Computed values

At the DFT (r2SCAN) level, a random substitutional alloy of BaNbₓSn₁₋ₓO₃ (x = 0.75) (Pm-3m, No. 221) shows a ΔE_mix of 19.1 meV atom⁻¹, an interaction parameter Ω of 0.510 eV per shared site, a total spin moment per atom of 0.03 μ_B/atom, a mass per unit volume of 6.80 g/cm³ and an excess volume relative to Vegard's law of 0.2 %.
At the DFT (r2SCAN) level, a random substitutional alloy of Gd₀.₆₆₇Y₂.₃₃₃GaO₆ (Cmc2₁, No. 36) shows a ΔE_mix of 1.1 meV atom⁻¹, an interaction parameter Ω of 0.021 eV per shared site, a total spin moment per atom of 0.00 μ_B/atom, a mass per unit volume of 5.93 g/cm³ and an excess volume relative to Vegard's law of 0.0 %.
According to r2SCAN+rVV10, a random alloy of MoSe1.727Te0.273 (R3m) has a ΔE_mix of 7.7 meV atom⁻¹, an interaction parameter Ω of 0.098 eV per shared site, a mass per unit volume of 6.89 g/cm³ and an excess volume relative to Vegard's law of 0.8 %.
According to DFT (r2SCAN), a random substitutional alloy of Mg(TaₓBi₁₋ₓ)₂O₆ (x = 0.893) (P4₂/mnm, No. 136) has a ΔE_mix of 6.8 meV atom⁻¹, an interaction parameter Ω of 0.318 eV per shared site, a mass per unit volume of 7.81 g/cm³ and an excess volume relative to Vegard's law of 0.1 %.
At the DFT (r2SCAN) level, a random substitutional alloy of TaₓY₁₋ₓB₂ (x = 0.75) (P6/mmm, No. 191) shows a ΔE_mix of -30.9 meV atom⁻¹, an interaction parameter Ω of -0.494 eV per shared site, a mass per unit volume of 10.27 g/cm³ and an excess volume relative to Vegard's law of -1.4 %.
According to DFT (r2SCAN), a random substitutional alloy of Y₁.₅La₁.₅Ru (Pnma, No. 62) (remark: The cell didn't keep the structure that is given, since the atoms of one kind of site moved 0.26 Å together, so its values are those of a distorted form) has a ΔE_mix of 14.3 meV atom⁻¹, an interaction parameter Ω of 0.076 eV per shared site, a mass per unit volume of 6.30 g/cm³ and an excess volume relative to Vegard's law of 0.7 %.
At the DFT (r2SCAN) level, a random substitutional alloy of (LaₓGd₁₋ₓ)₂O₃ (x = 0.875) (P-3m1, No. 164) shows a ΔE_mix of 5.8 meV atom⁻¹, an interaction parameter Ω of 0.134 eV per shared site, a mass per unit volume of 6.79 g/cm³ and an excess volume relative to Vegard's law of 0.1 %.
According to r2SCAN+rVV10, a random substitutional alloy of GeₓCu₁₋ₓSe (x = 0.75) (Pnma, No. 62) (remark: The cell didn't keep the structure that is given, since its atoms moved up to 1.3 Å from their sites, so its values are those of a distorted form) has a ΔE_mix of 54.0 meV atom⁻¹, an interaction parameter Ω of 0.576 eV per shared site, a total spin moment per atom of 0.00 μ_B/atom, a mass per unit volume of 5.68 g/cm³ and an excess volume relative to Vegard's law of -2.5 %.
At the DFT (r2SCAN) level, a random substitutional alloy of CuAlₓB₁₋ₓSe₂ (x = 0.25) (I-42d, No. 122) shows a ΔE_mix of 22.4 meV atom⁻¹, an interaction parameter Ω of 0.477 eV per shared site, a mass per unit volume of 5.44 g/cm³ and an excess volume relative to Vegard's law of 0.1 %.
At the DFT (r2SCAN) level, a random alloy of Co1.5Fe0.5B (I4/mcm) shows a ΔE_mix of -6.7 meV atom⁻¹, an interaction parameter Ω of -0.054 eV per shared site, a total spin moment per atom of 1.08 μ_B/atom, a mass per unit volume of 8.05 g/cm³ and an excess volume relative to Vegard's law of 0.0 %.
At the DFT (r2SCAN) level, a random alloy of SrW0.35Mo0.65O4 (I41/a) shows a ΔE_mix of 0.1 meV atom⁻¹, an interaction parameter Ω of 0.002 eV per shared site, a mass per unit volume of 5.26 g/cm³ and an excess volume relative to Vegard's law of 0.0 %.
At the DFT (r2SCAN) level, a random substitutional alloy of Sc₅Ge₂.₂₅Ga₀.₇₅ (P6₃/mcm, No. 193) shows a ΔE_mix of -7.7 meV atom⁻¹, an interaction parameter Ω of -0.110 eV per shared site, a mass per unit volume of 4.50 g/cm³ and an excess volume relative to Vegard's law of 0.0 %.
According to DFT (r2SCAN), a random substitutional alloy of IrAs₀.₇₅Sb₂.₂₅ (Im-3, No. 204) has a ΔE_mix of 41.6 meV atom⁻¹, an interaction parameter Ω of 0.296 eV per shared site, a mass per unit volume of 9.10 g/cm³ and an excess volume relative to Vegard's law of 0.4 %.
At the DFT (r2SCAN) level, a random substitutional alloy of Ti₁.₁₆₇V₃.₈₃₃Se₄ (I4/m, No. 87) shows a ΔE_mix of 24.3 meV atom⁻¹, an interaction parameter Ω of 0.245 eV per shared site, a mass per unit volume of 5.68 g/cm³ and an excess volume relative to Vegard's law of 0.3 %.
According to DFT (r2SCAN), a random substitutional alloy of GeₓSi₁₋ₓO₂ (x = 0.619) (P4₂/mnm, No. 136) has a ΔE_mix of 21.1 meV atom⁻¹, an interaction parameter Ω of 0.269 eV per shared site, a mass per unit volume of 5.57 g/cm³ and an excess volume relative to Vegard's law of 0.1 %.
According to r2SCAN+rVV10, a random substitutional alloy of Mo(Se₁₋ₓTeₓ)₂ (x = 0.3665) (P6₃/mmc, No. 194) has a ΔE_mix of 15.1 meV atom⁻¹, an interaction parameter Ω of 0.097 eV per shared site, a mass per unit volume of 7.06 g/cm³ and an excess volume relative to Vegard's law of 1.4 %.